LiCuF2 (R-3m, #166) / DFT-r2SCAN / hole mass (in the ab plane) 1.7 m_e / hole mass (along c) 12 m_e
Ru2OBr8 (C2/m) / r2SCAN+rVV10 / hole mass (at 14° from the normal to the bc plane) 0.52 m_e / hole mass (at 14° from c) 1.1 m_e / hole mass (along b) 32 m_e